Simulation summary

CSi₃ (space group P4̄m2) | PBEsol | volume of the conventional unit cell (4 atoms) 58.29 Å³
InAlGa₂Sb₄ (space group Pmm2) | r2SCAN | unit-cell volume 244.4 Å³ | number of formula units Z 1
In₃P₂Sb (space group P3m1) | LDA | unit cell volume (6 atoms) 166.1 Å³
rock-salt YS (space group Fm-3m) | PBE | cell volume (Z = 4) 168.8 Å³
Cs₂IrClBr₅ (space group I4mm) | r2SCAN | unit cell volume (Z = 2) 609.7 Å³
B₆P (space group R3̄m) | PBEsol | unit cell volume (hexagonal axes, Z = 6) 363.6 Å³
V₃Ag₂ (space group Fmmm) | MACE-MPA-0 (machine-learned potential) (remark: doubtful: it relaxed to a cell whose proportions differ from the given one's by over 8%) | unit cell volume (Z = 4) 307.7 Å³
cassiterite (SnO₂) | LDA | unit-cell volume 70.46 Å³ | number of atoms in the cell 6 | volume per atom 11.74 Å³
Hf₂TiSi₂ (space group P4/mbm) | r2SCAN | conventional cell volume 171.7 Å³ | number of atoms in the cell 10 | volume per atom 17.17 Å³
VW₂Ta₃C₆ (space group P6̄) | PBEsol | cell volume V 133.5 Å³ | number of formula units Z 1
rock-salt ScN (space group Fm3̄m) | r2SCAN | unit-cell volume (Z = 4) 91.04 Å³
CaVSi2O6 (space group C2/c) | r2SCAN+U | unit cell volume (Z = 4) 452.4 Å³
Cs₂LaRuO₆ (space group Fm3̄m) | MACE-MPA-0 (machine-learned potential) | cell volume V 667.3 Å³ | number of atoms in the cell 40
BaEuAl8 (space group Cmmm) | PET-OMat-S (machine-learned potential) | volume of the unit cell (Z = 2) 450.9 Å³
SiGe (space group P3m1) | LDA | volume of the conventional unit cell 124.4 Å³ | number of formula units Z 3
RhAl₃ (space group Cmcm) | PBEsol | volume of the conventional unit cell (Z = 4) 230.9 Å³ | volume per atom 14.43 Å³